DFT results

At the DFT-HSE06 level, GeS<sub>2</sub> (germanium disulfide) (C2/c, no. 15) (carriers: holes) (remark: or more) shows a hole mass in HSE06, in the heaviest direction of 50 mₑ.